Calculated properties

RuPd4Al5 in P4/mmm, #123 by DFT (r2SCAN) → wavelength (dip in reflectance) 420 nm, reflectance (dip in reflectance) 27 %
La3Rh2Zn9 in Immm by DFT (r2SCAN) → reflectance (450 nm) 55 %, reflectance (550 nm) 59 %, reflectance (633 nm) 63 %, reflectance (650 nm) 64 %